Calculated properties

Q: What does r²SCAN+rVV10 give for NbCsBr3 (P-6m2)?
A: The ρ is 4.94 g cm⁻³.

Q: What does r²SCAN+rVV10 give for NaClF2 (R-3m)?
A: The ρ is 2.45 g cm⁻³, the energy relative to the most stable decomposition products is 19 meV atom⁻¹ and the cohesive energy is 2.84 eV/atom.

Q: What does r2SCAN give for K2AgCuF6 (P4/mmm)?
A: The ρ is 4.08 g cm⁻³, the energy relative to the most stable decomposition products is 26 meV atom⁻¹, the cohesive energy is 3.59 eV/atom and the electronic DOS g(EF) is 0.15 per eV per atom.

Q: What does r²SCAN+rVV10 give for K2Ge3O7 (P42/mnm)?
A: The ρ is 3.66 g cm⁻³, the energy relative to the most stable decomposition products is 39 meV atom⁻¹ and the cohesive energy is 4.77 eV/atom.

Task: estimate the r2SCAN result for Li2C12ICl (P3).
Answer: ρ 2.39 g cm⁻³, energy relative to the most stable decomposition products 22 meV atom⁻¹ and cohesive energy 6.48 eV/atom

Task: estimate the r2SCAN result for cubic perovskite BeKF3.
Answer: ρ 3.50 g cm⁻³, energy relative to the most stable decomposition products 278 meV atom⁻¹ and cohesive energy 4.56 eV/atom

Q: What does r2SCAN give for β-CuCl?
A: The ρ is 4.28 g cm⁻³ and the cohesive energy is 3.15 eV/atom.
Experimentally, CuCl (F-43m) has a cohesive energy of 3.131 eV per atom (298 K). Experimentally, CuCl (nantokite, F-43m) has a density of 4.136 g/cm³ (298 K).

Task: estimate the r2SCAN result for ordered Sr0.5Ca1.5Cu (Amm2).
Answer: ρ 2.91 g cm⁻³, cohesive energy 2.70 eV/atom and electronic DOS g(EF) 0.73 per eV per atom

Q: What does PBE give for GaSeCl (Pnnm)?
A: The ρ is 3.34 g cm⁻³, the energy relative to the most stable decomposition products is -40 meV atom⁻¹ and the cohesive energy is 3.10 eV/atom.
In the lab, GaSeCl (phase not stated) shows a density of 3.54 g/cm³.

Q: What does r2SCAN give for BiEu2Li2Sb (P21/m)?
A: The ρ is 6.68 g cm⁻³, the energy relative to the most stable decomposition products is 1 meV atom⁻¹, the cohesive energy is 3.10 eV/atom and the electronic DOS g(EF) is 0.10 per eV per atom.

Task: estimate the optB86b-vdW result for hexagonal Ge2Sb2Te5.
Answer: ρ 6.31 g cm⁻³ and energy relative to the most stable decomposition products 5 meV atom⁻¹
Measurements on it find a density of 6.441 g/cm³ (trigonal, X-ray density).

Task: estimate the r²SCAN+rVV10 result for Mn2CrTe3 (P63/mcm).
Answer: ρ 6.36 g cm⁻³, cohesive energy 3.50 eV/atom and electronic DOS g(EF) 0.19 per eV per atom

Task: estimate the r²SCAN+rVV10 result for CrEu2O4 (I4/mmm).
Answer: ρ 7.96 g cm⁻³, energy relative to the most stable decomposition products -94 meV atom⁻¹, cohesive energy 5.95 eV/atom and electronic DOS g(EF) 1.30 per eV per atom

Task: estimate the r²SCAN+rVV10 result for NO2AgF4 (P-1).
Answer: ρ 3.82 g cm⁻³, energy relative to the most stable decomposition products -26 meV atom⁻¹ and cohesive energy 3.03 eV/atom

Q: What does r2SCAN give for AsPSe3 (P3)?
A: The ρ is 4.25 g cm⁻³, the energy relative to the most stable decomposition products is 70 meV atom⁻¹ and the cohesive energy is 2.81 eV/atom.

Task: estimate the r2SCAN result for AgSrLi7 (P4/mmm).
Answer: ρ 1.94 g cm⁻³, energy relative to the most stable decomposition products 29 meV atom⁻¹, cohesive energy 1.78 eV/atom and electronic DOS g(EF) 0.48 per eV per atom

Task: estimate the r²SCAN+rVV10 result for MnS2 (Pnnm).
Answer: ρ 3.56 g cm⁻³, energy relative to the most stable decomposition products 91 meV atom⁻¹, cohesive energy 3.91 eV/atom and electronic DOS g(EF) 0.03 per eV per atom
As measured, MnS2 (Pa-3) has a density of 3.46 g/cm³.

Task: estimate the PBEsol result for NbCuS2 (R3m).
Answer: ρ 5.66 g cm⁻³ and electronic DOS g(EF) 0.06 per eV per atom

Q: What does r2SCAN give for Cs2TiTe3O9 (P63/m)?
A: The ρ is 4.51 g cm⁻³, the energy relative to the most stable decomposition products is 32 meV atom⁻¹ and the cohesive energy is 4.30 eV/atom.

Q: What does optB86b-vdW give for SnBaP (P4/nmm)?
A: The ρ is 4.98 g cm⁻³ and the electronic DOS g(EF) is 0.37 per eV per atom.

Q: What does r2SCAN give for SrO4 (Immm)?
A: The ρ is 3.60 g cm⁻³, the energy relative to the most stable decomposition products is 159 meV atom⁻¹, the cohesive energy is 3.74 eV/atom and the electronic DOS g(EF) is 0.36 per eV per atom.

Q: What does r2SCAN give for VTl3O4 (R3m)?
A: The ρ is 7.67 g cm⁻³ and the cohesive energy is 4.46 eV/atom.

Task: estimate the PBEsol result for InCuAu2 (P3m1).
Answer: ρ 13.97 g cm⁻³, average nearest-neighbor distance ⟨dNN⟩ 2.711 angstrom, unit cell dimension a 3.012 angstrom, lattice parameter c 8.659 angstrom and mean bond length between the Cu site and its 12 nearest neighbours 2.837 angstrom

Task: estimate the r2SCAN result for RaPb2P2 (R-3m).
Answer: ρ 7.35 g cm⁻³, energy relative to the most stable decomposition products -18 meV atom⁻¹ and cohesive energy 3.34 eV/atom